Computed values

crystal & symmetry & case & method & result \\
\hline
Ag6UF12 & R-3 & - & r2SCAN & calculated bandgap 0.00 eV \\
monoclinic C$_{5}$H$_{11}$N$_{3}$S & P2$_{1}$/c & - & r2SCAN+rVV10 & occupation n_2p per C atom 2.8; centre of gravity of the occupied C 2p states with respect to the top of the valence band -5.40 eV; occupation n_1s per H atom 0.6; centre of gravity of the occupied H 1s states with respect to the top of the valence band -5.58 eV; occupation n_2p per N atom 3.4; centre of gravity of the occupied N 2p states with respect to the top of the valence band -5.46 eV \\
Nd(0001) [P6$_{3}$/mmc] on RhTe(10-10) [P6$_{3}$/mmc] & - & - & r2SCAN+rVV10 & work of separation 2.85 J m⁻²; minimum distance across the interface d$_{min}$ 3.00 Å; contact potential difference (CPD) -1.47 eV \\
tetragonal NbSnTa(110) surface & I4mm & film thickness 12.4 Å & r2SCAN & calculated bandgap 0.00 eV \\
rhombohedral BBe$_{2}$F$_{2}$KO$_{3}$ & R32 & n-type carriers & HSE06 + SOC & Seebeck coefficient at 900 K and a carrier concentration of 1e+18 cm⁻³ -567 uV/K; Seebeck coefficient at 900 K and a carrier concentration of 1e+19 cm⁻³ -370 uV/K; Seebeck coefficient at 900 K and a carrier concentration of 1e+20 cm⁻³ -183 uV/K \\
orthorhombic In$_{2}$PdSc & Cmcm & - & r2SCAN & electric field gradient V$_{zz}$ at Sc 2.38 ×10²¹ V/m²; EFG asymmetry parameter η at the Sc site 0.91; magnitude of e²qQ/h at the Sc site 12.7 MHz; Sc NQR frequency ν$_{NQR}$ (highest line) 2.47 MHz; electric field gradient V$_{zz}$ at Pd 3.38 ×10²¹ V/m²; EFG asymmetry parameter η at the Pd site 0.57 \\
L11 CuNi(10-14) surface & R-3m & - & r2SCAN & E$_{surf}$ 2.16 J m⁻² \\
tetragonal GaI$_{5}$Rb$_{4}$ & I4 & - & HSE06 & effective mass of electrons 0.63 m0 \\